Computed values

Within r2SCAN+rVV10, Sm(NH2SO3)3·H2O in P-1 is found to have an interlayer spacing in the crystal of 8.44 Å and a closest atomic contact between neighboring layers of 1.84 Å.